Simulation summary

* CuOsCl6 [C2/m]: r2SCAN+rVV10 average electron effective mass 3.00 m0
* CsNa3Hg4F12 [Im-3]: DFT (r2SCAN) average electron effective mass 0.48 m0
* Mg2Zn2SeTe3 [P-4m2]: DFT-PBEsol average electron effective mass 0.14 m0
* SrHf(PO4)2 [C2/c]: DFT (r2SCAN) average electron effective mass 3.40 m0
* Er2B2O5Cl2 [Pbam]: DFT (r2SCAN) average electron effective mass 1.40 m0